First-principles data

Calculations on Mg4Ti5SnO16 [Cm] with r²SCANh yield a unit-cell volume (Z = 2) of 573.0 Å³.

Calculations on niobium digermanide [Cmcm] with r²SCAN yield a cell volume of 201.0 Å³ and a number of atoms in the cell of 12.

With r²SCAN+rVV10, we obtain for TiCoAl2 [I4/mmm] a volume of the unit cell of 108.6 Å³ and a number of formula units Z of 2.

With r²SCAN, we obtain for Cu3Ga [Pm-3m] a conventional cell volume of 48.58 Å³ and a number of atoms in the cell of 4.

With GGA-PBE, we obtain for CuPt-ordered In2PAs a cell volume (hexagonal axes) of 339.1 Å³, a number of formula units Z of 3 and a volume per atom of 28.26 Å³.

With PET-MAD-S 1.6+D3(BJ) (machine-learned potential), we obtain for Hf3ZrSe8 [P2/m] a volume of the conventional unit cell of 302.1 Å³ and a number of formula units Z of 1.

With r²SCAN, we obtain for MnFe2Al2 [I4mm] a volume of the unit cell (Z = 2) of 130.4 Å³.

Calculations on LiCuZr2S4 [P2/m] with r²SCAN yield a unit cell volume (Z = 1) of 136.9 Å³.

With r²SCAN, we obtain for Ag2MgHgAs2S6 [P1] a unit cell volume (12 atoms) of 266.8 Å³.

Calculations on CdMg3SSe3 [R3m] with PET-OMAD-S (machine-learned potential) yield a unit-cell volume (hexagonal axes) of 616.6 Å³, a number of formula units Z of 3 and a volume per atom of 25.69 Å³.

With r²SCAN+rVV10, we obtain for LaY4Sb5 [Immm] a cell volume V (Z = 2) of 612.0 Å³.

Calculations on Fe2Ni [P-3m1] with CHGNet 0.3.0 (machine-learned potential) yield a unit cell volume (Z = 1) of 34.47 Å³.